Computed values

Bi8Ti4O21 (C2) was studied in r2SCAN meta-GGA, where its valence-band separation E$_{v1}$ − E$_{v2}$ equals 0.00 eV.
CoSn (Pnma) was studied in r2SCAN meta-GGA, where its magnetic moment per atom equals 0.00 μB/atom.